Calculated properties

KNb₂O₃N (Pmm2) by r2SCAN+rVV10 => magnetic moment 0.00 μB/formula unit
BiVCl₆ (R3̄) by r2SCAN+SOC (remark: another spin order may be lower) => net magnetic moment 1.99 μB/formula unit
KYZnTe₃ (Cmcm) by r2SCAN+rVV10 => net moment 0.00 μB/formula unit
Sc₂SbFeO₆ (Cm) by DFT (PBEsol) (remark: another spin order may be lower) => magnetic moment per formula unit 5.0 μB
V₂Fe₄H (P4/mmm) by r2SCAN meta-GGA => magnetic moment 7.27 μB/formula unit
GdIn₃₁O₄₈ (R3̄) by r2SCANh (remark: the magnetic order is undecided) => net moment per formula unit 7.00 μB
Eu2(CN2)Cl2 (C2/m) by r2SCAN meta-GGA => net magnetic moment 14.0 μB/formula unit
Be(OH)₂ (C2) by r2SCAN+rVV10 => total spin moment 0.00 μB per formula unit
NiPd (Pm3̄m) by DFT-LDA => magnetic moment 0.00 μB/formula unit
ZnNiO2 (Pmmm) by DFT (PBEsol) => total spin moment 0.00 μB/formula unit
Th₂Cd (I4/mcm) by r2SCAN+rVV10 => magnetic moment 0.00 μB/formula unit
LuBi₂AuO₄ (P4/mmm) by r2SCAN meta-GGA => net magnetisation per formula unit 0.00 Bohr magnetons